{"compound": "Hf4SnC3", "space_group": "P63/mmc", "method": "PET-OMAD-S (machine-learned potential)", "wavenumber of the lowest-lying optical phonon at the Brillouin zone centre (negative if imaginary) [cm⁻¹]": 32.53}
{"compound": "L12 Ni3Si(100)/tetragonal PtS(101)", "method": "r2SCAN+rVV10 with HSE06 band edges", "remark": "this method failed a lab check: a barrier's change between two metals on one substrate", "electron injection barrier [eV]": 0.59, "hole injection barrier [eV]": 0.98}
{"compound": "baddeleyite-type ZrO2(111) covered by Ta(110)", "method": "r2SCAN+rVV10 with HSE06 band edges", "electron injection barrier [eV]": 1.09}
{"compound": "La6Rh2Ir", "space_group": "P21/c", "system": "193Ir Mössbauer spectrum", "method": "r²SCAN", "Ir isomer shift δ (vs. Ir metal) [mm/s]": 3.87}
{"compound": "BaW2O6", "space_group": "C2/m", "method": "r2SCAN+U", "m* of holes at 43° from the c-axis [m0]": 2.1, "hole effective mass along [010] [m0]": 7.7, "hole effective mass at 43° from the a* axis [m0]": 14}
{"compound": "V6MnRh", "space_group": "Amm2", "method": "r²SCAN", "C11 [GPa]": 258, "C12 [GPa]": 72.5, "C13 [GPa]": 146, "C22 [GPa]": 312, "C23 [GPa]": 68.7, "C33 [GPa]": 263}
{"compound": "La2Pd4PtSn3", "space_group": "P-4m2", "method": "r²SCAN", "reflectivity (450 nm) [%]": 45, "reflectivity (550 nm) [%]": 52, "reflectivity (633 nm) [%]": 53, "reflectivity (650 nm) [%]": 52}
{"compound": "MgHg3SeTe3", "space_group": "R3m", "system": "(11-20) surface, 9.1 Å film", "method": "r²SCAN", "surface IP [eV]": 5.44}
{"compound": "CaNbVIr2", "space_group": "I-4m2", "system": "Ir-193 Moessbauer spectrometry", "method": "r²SCAN", "Ir isomer shift δ (vs. Ir metal) [mm/s]": 2.93}
{"compound": "CeSnO4", "space_group": "P4/mmm", "system": "-3% biaxial strain in the (001) plane", "method": "PBEsol", "remark": "without LO-TO splitting", "maximum zone-center phonon frequency (no LO-TO splitting) [cm⁻¹]": 615}
{"compound": "NiPt2Cu", "space_group": "P4/mmm", "method": "r²SCAN", "ΔE_f [eV/atom]": -0.13}
{"compound": "Ag2FeScO4", "space_group": "P-3m1", "system": "at 600 K", "method": "r2SCAN+U", "lattice thermal conductivity κ_L [W m-1 K-1]": 8.7, "isotope-pure lattice thermal conductivity (LTC) [W m-1 K-1]": 8.7, "lattice thermal conductivity of a polycrystal with 100 nm grains [W m-1 K-1]": 6.3, "thermal diffusivity of the lattice [mm²/s]": 2.9, "volumetric heat capacity at constant volume [MJ/(m³ K)]": 2.97, "heat-capacity-weighted anharmonic linewidth (% of frequency)": 5.7}
{"compound": "Hf2Ti2CN3", "space_group": "P3m1", "method": "r²SCAN", "N(E) within ~0.2 eV of E_F [states/eV per atom]": 0.297}
{"compound": "TiNbNi2Zn2", "space_group": "P-3m1", "method": "r2SCAN+SOC", "N(E) within ~0.2 eV of E_F [states/eV per atom]": 0.423}
{"compound": "InSnSiAs", "space_group": "R3m", "method": "HSE06", "theoretical E_gap [eV]": 0.80}
{"compound": "Cu3Au6Ga2", "space_group": "P-1", "method": "r²SCAN", "ΔE_f [eV/atom]": -0.07}